- Ba<sub>7</sub>CaO<sub>8</sub> (P-6m2): PET-OMat-S+D3(BJ) (machine-learned potential) unit cell volume 320.7 Å³, number of atoms in the cell 16
- CHf<sub>2</sub>N<sub>2</sub>Nb (Imm2): PET-OMat-S (machine-learned potential) unit cell volume 140.6 Å³, number of atoms in the cell 12, volume per atom 11.71 Å³
- SeTeTi (P3m1): optB88-vdW unit cell volume 76.83 Å³, number of atoms in the cell 3
- FInLi<sub>2</sub>O<sub>2</sub> (P-3m1): r²SCAN unit cell volume 60.88 Å³, number of formula units Z 1, volume per atom 10.15 Å³
- fcc cobalt: TPSS unit cell volume (4 atoms) 42.20 Å³, volume per atom 10.55 Å³
- Ce<sub>2</sub>Ru<sub>2</sub>Zn (Immm): r²SCAN unit cell volume 196.6 Å³, number of formula units Z 2
- Na3Sc3TeS8 (R-3m): r²SCAN unit cell volume (hexagonal axes) 979.2 Å³, number of atoms in the cell 45
- La<sub>2</sub>LuO<sub>6</sub>Sc (P2<sub>1</sub>/c): r²SCAN+SOC unit cell volume (20 atoms) 279.4 Å³
- LaThSi2 (Amm2): r²SCAN unit cell volume 200.5 Å³, number of atoms in the cell 8, volume per atom 25.06 Å³
- BiNb<sub>2</sub>Rh<sub>2</sub>Sb (P-4m2): PET-OMat-S (machine-learned potential) unit cell volume 124.9 Å³, number of formula units Z 1
- CdSe (cadmium selenide) (R3m): r²SCAN unit cell volume (hexagonal axes, Z = 18) 1039 Å³, volume per atom 28.85 Å³
- RuCrCoGa (F-43m): r²SCAN+rVV10 unit cell volume 197.2 Å³, number of formula units Z 4
- NiAs-type magnesium telluride: r²SCAN unit cell volume (4 atoms) 105.3 Å³, volume per atom 26.32 Å³
- Co<sub>6</sub>Cr<sub>3</sub>H<sub>10</sub>Ni (C2/m): r²SCAN unit cell volume (40 atoms) 276.8 Å³
- CSe<sub>2</sub> (carbon diselenide) (Pbcn): vdW-DF2 unit cell volume 387.7 Å³, number of atoms in the cell 12, volume per atom 32.31 Å³
- AuInScZn (F-43m): GGA-PBEsol unit cell volume (Z = 4) 289.9 Å³
- NaO (sodium peroxide) (C2/m): r²SCAN unit cell volume (8 atoms) 108.1 Å³
- Sn3W2O9 (P63/m): r²SCAN unit cell volume (28 atoms) 550.2 Å³, volume per atom 19.65 Å³
- KLiO<sub>6</sub>Ta<sub>2</sub> (Pmm2): SevenNet-0 (machine-learned potential) unit cell volume 129.4 Å³, number of atoms in the cell 10
- FeB (iron monoboride) (Pnma): LDA unit cell volume 60.18 Å³, number of formula units Z 4
- FeSiZr (Pnma): GGA-PBE unit cell volume (12 atoms) 178.8 Å³
- NiSbTi<sub>2</sub> (P2<sub>1</sub>/m): r²SCAN unit cell volume 135.9 Å³, number of formula units Z 2
- TiNiPdSiGe (Imm2): r²SCAN unit cell volume 145.6 Å³, number of formula units Z 2
- Br<sub>2</sub>Gd<sub>2</sub>Pt (R-3m): r²SCAN+rVV10 unit cell volume (hexagonal axes, Z = 3) 423.9 Å³